Simulation summary

| Formula | Space group | System | Functional | Calculated Kane parameter E_p for the transition across the lowest direct bandgap [eV] |
|---|---|---|---|---|
| triclinic B₂S₃ | P1 | gap: G0W0, wavelength: 589, thickness: 500 | DFT (r2SCAN) | 1.20 |